{"formula": "Rb2Zn2TeO6", "sg": "C2/m, monoclinic", "xc": "r2SCAN + spin-orbit coupling", "valence-band spin splitting [meV]": 0.00, "valence-band spin-splitting constant [eV Å]": 0.00, "spin splitting of the conduction band [meV]": 0.00, "k-linear conduction-band spin-splitting coefficient [eV Å]": 0.00}
{"formula": "InPF6", "sg": "R-3m", "xc": "r²SCAN", "hole effective mass mh* in the (001) plane [mₑ]": 2.0, "effective mass of holes in the c direction [mₑ]": 4.1}
{"formula": "PtS", "sg": "P42/m", "case": "S vacancy, in the growth that favours it most", "xc": "r2SCAN with HSE06 band edges", "remark": "further charges may be stable", "defect formation energy of the +2 charge state for EF at the valence band edge [eV]": 3.14, "defect formation energy of the +1 charge state for EF at the valence band edge [eV]": 2.85, "defect formation energy of the 0 charge state for EF at the valence band edge [eV]": 2.84}
{"formula": "NiZn2Ga", "sg": "P63/mmc, hexagonal", "xc": "r²SCAN", "bulk modulus B [GPa]": 123}
{"formula": "ZnSc2F8", "sg": "C2/m, monoclinic", "xc": "r²SCAN", "electron effective mass along the b axis [mₑ]": 4.6, "effective mass mn* for electrons 22° away from the c axis [mₑ]": 5.2, "electron effective mass along an axis tilted 4 degrees from [101] [mₑ]": 8.7}
{"formula": "TaBS", "sg": "R-3m", "xc": "DFT-LDA", "ΔEf [eV/atom]": -1.06}
{"formula": "Mg6TiO8", "sg": "Fm-3m, cubic", "xc": "LDA+U", "volume [A^3/atom]": 9.7}
{"formula": "Sc6Cu2Zn", "sg": "Immm, orthorhombic", "xc": "r²SCAN", "dNN(Cu–Cu) [angstrom]": 2.36, "Sc–Cu nearest-neighbor distance [angstrom]": 2.61, "Sc–Zn nearest-neighbor distance [angstrom]": 2.82}
{"formula": "Cu2FeSnSe4", "sg": "I-42m", "case": "(101) surface, ending in Se over Cu, from the bulk band edges", "xc": "r²SCAN", "VBM depth below vacuum [eV]": 6.14}
{"formula": "Ba5InGe2", "sg": "I4/mcm", "xc": "r²SCAN", "DOS at EF [per eV per atom]": 0.42}
{"formula": "wurtzite-kesterite Ag2ZnSiS4", "case": "S monovacancy, crystallographic site 2a located at 0.82, 0.34, 0.72", "xc": "HSE", "remark": "further charges may be stable", "(+2/0) defect level above the top of the valence band [eV]": 0.91, "(+2/0) defect level below the bottom of the conduction band [eV]": 2.04}
{"formula": "Ba2Ag3In4Ga", "sg": "P-4m2, tetragonal", "xc": "r²SCAN", "principal component of the electric field gradient at the barium site [×10²¹ V/m²]": 3.27, "asymmetry parameter of the electric field gradient at Ba": 0.68, "unsigned quadrupole coupling constant (QCC) of Ba [MHz]": 18.7, "maximum barium nuclear quadrupole resonance (NQR) frequency [MHz]": 10.0, "principal component of the electric field gradient at the gallium site [×10²¹ V/m²]": -3.60, "asymmetry parameter of the electric field gradient at Ga": 0.00}